First-principles data

Crystal  Symmetry  Method  Remark  Bulk/shear modulus ratio  Longitudinal acoustic velocity [km/s]  Shear wave velocity [km/s]  Mean sound speed [km/s]  Debye temperature [K]  Theoretical minimum κ<sub>L</sub> [W m⁻¹ K⁻¹]
Pd2IrTe6  P-31m  r²SCAN+rVV10  metallic, and in good metals electrons carry most of the heat  2.11  3.41  1.84  2.05  211  0.47
orthorhombic Hf<sub>3</sub>CBi<sub>2</sub>  #71  r²SCAN+rVV10  metallic, and in good metals electrons carry most of the heat  1.65  3.00  1.74  1.93  204  0.45